First-principles data

compound; symmetry; functional; remark; bulk over shear modulus; longitudinal sound speed [km/s]; transverse sound speed [km/s]; mean sound speed [km/s]; Debye temperature [K]; minimum lattice thermal conductivity [W/(m K)]
Ga2Hf3Sb; Pbcm, #57; r²SCAN; metallic, and in good metals electrons carry most of the heat; 1.78; 4.41; 2.50; 2.78; 310; 0.73